At the r²SCAN with HSE06's shift level, amorphous Ge30Te70 (remark: a learned potential made the glass) shows a n (λ = 1550 nm) of 4.434. According to r²SCAN with HSE06's shift, amorphous As–Te–Se (5 at.% As, 81 at.% Te and 14 at.% Se) (remark: a learned potential made the glass) has a n (λ = 1550 nm) of 4.628. According to r²SCAN with HSE06's shift, amorphous Sb–Te–Se (12 at.% Sb, 75 at.% Te and 13 at.% Se) (remark: a learned potential made the glass) has a n (λ = 1550 nm) of 4.760. According to r²SCAN with HSE06's shift, amorphous Ge–Sb–Te–Se (28 at.% Ge, 16 at.% Sb, 29 at.% Te and 27 at.% Se) (remark: a learned potential made the glass) has a n (λ = 1550 nm) of 3.974. At the r²SCAN with HSE06's shift level, amorphous Si–Se–S (22 at.% Si, 68 at.% Se and 10 at.% S) (remark: a learned potential made the glass) shows a n (λ = 1550 nm) of 2.193. According to r²SCAN with HSE06's shift, amorphous Ge–Se–S (14 at.% Ge, 36 at.% Se and 50 at.% S) (remark: a learned potential made the glass) has a n (λ = 1550 nm) of 2.263. At the r²SCAN with HSE06's shift level, amorphous Ge–Se–S (39 at.% Ge, 50 at.% Se and 11 at.% S) (remark: a learned potential made the glass) shows a n (λ = 1550 nm) of 2.654. According to r²SCAN with HSE06's shift, amorphous Ge31Ga28Te41 (remark: a learned potential made the glass) has a n (λ = 1550 nm) of 4.155. According to r²SCAN with HSE06's shift, amorphous Ga–Te–Se (11 at.% Ga, 5 at.% Te and 84 at.% Se) (remark: a learned potential made the glass) has a n (λ = 1550 nm) of 2.875.